At the MACE-MPA-0 (machine-learned potential) level, AlInGa2O6 in R3 shows a volume of the unit cell (hexagonal axes, 30 atoms) of 310.6 Å³. At the r²SCAN+rVV10 level, Sb₂SeI in P3̄m1 shows a volume of the unit cell (8 atoms) of 262.2 Å³ and a volume per atom of 32.77 Å³. According to DFT (PBEsol), rock-salt TiN in Fm-3m has a volume of the unit cell of 74.43 Å³, a number of atoms in the cell of 8 and a volume per atom of 9.304 Å³. At the HSE06+D3 level, Al₂S₃ (aluminum sulfide) in R3̄c shows a volume of the unit cell (hexagonal axes) of 496.2 Å³ and a number of atoms in the cell of 30. According to r²SCAN+SOC, In5AlP4Bi2 in P3m1 has a volume of the unit cell (12 atoms) of 343.3 Å³. According to SCAN, RhVO4 in P2/c has a volume of the unit cell (12 atoms) of 117.8 Å³. According to SevenNet-0 (machine-learned potential), NbVO5 in Ama2 has a volume of the unit cell of 595.5 Å³ and a number of atoms in the cell of 28. At the DFT (r2SCAN) level, D023 Cu₃Zn in I4/mmm shows a volume of the unit cell of 190.6 Å³ and a number of atoms in the cell of 16.